Calculated properties

When germanium complexed with silicon in Al11Ga25N36 is calculated with VASP (PBE+U), the transition level referenced to the VBM is 1.463 eV, the DLTS peak position is 1010 K, the energy of the luminescence band is 2.11 eV and the radiative capture coefficient for electrons is 1.67 10⁻¹³ cm³/s.